DFT results

formula  symmetry  method  undoped electrical conductivity over relaxation time along the a axis at 900 K [×10¹⁸ per Ω m s]  c-axis electrical conductivity per relaxation time σ/τ of the undoped material at 900 K [×10¹⁸ per Ω m s]
Cd3BeTe4  I-42m, No. 121  HSE06+SOC  5.3e-05  4.9e-05